Calculated properties

PET-OMat-S (machine-learned potential) predicts that Cd₂BeTe₃ (Cc) has a unit cell volume of 744.2 Å³ and a number of atoms in the cell of 24.

optPBE-vdW predicts that GeSi3 (P2/m) has a unit cell volume (8 atoms) of 170.5 Å³.

DFT (r2SCAN) gives PtHf₂ (I4/mmm) a cell volume of 115.4 Å³, a number of atoms in the cell of 6 and a volume per atom of 19.23 Å³.

DFT-PBEsol predicts that GeSn4SiN8 (Pm) has a unit cell volume (14 atoms) of 206.4 Å³ and a volume per atom of 14.75 Å³.

DFT (r2SCAN) gives Sr8Ni (Fm-3m) a unit cell volume (36 atoms) of 1799 Å³.

revTPSS gives Mg3ZnO4 (P-6m2) a unit-cell volume of 89.94 Å³ and a number of formula units Z of 1.

DFT (r2SCAN) predicts that Sn₆CaSr (Fm-3m) has a cell volume of 879.0 Å³ and a number of atoms in the cell of 32.

rev-vdW-DF2 gives Cs3RbF4 (Im-3m) a volume of the unit cell of 370.2 Å³ and a number of atoms in the cell of 16.

DFT-PBEsol gives Pd₂LaMgSi (I-4m2) a cell volume (10 atoms) of 193.3 Å³.

vdW-DF-cx predicts that SrCaSn2O6 (P4/mmm) has a cell volume V of 136.3 Å³ and a number of formula units Z of 1.

DFT-PBE gives Pb₂Si₃C₂Ge₃ (Imm2) a cell volume V (20 atoms) of 408.3 Å³.

DFT (r2SCAN) gives ErBO3 (C2/c) a volume of the conventional unit cell of 634.2 Å³, a number of formula units Z of 12 and a volume per atom of 10.57 Å³.

DFT-PBEsol predicts that V4CrIr5 (P4/mmm) has a unit-cell volume (Z = 1) of 133.0 Å³.

hybrid DFT (HSE06) predicts that Cu₄CaSrO₄ (I-4m2) has a unit-cell volume of 283.0 Å³, a number of formula units Z of 2 and a volume per atom of 14.15 Å³.

WC gives ZrY₃N₄ (Cmmm) a unit cell volume (Z = 2) of 217.1 Å³.

PET-OMAD-S (machine-learned potential) predicts that ε1-Cu₃Ge has a volume of the conventional unit cell (8 atoms) of 97.68 Å³ and a volume per atom of 12.21 Å³.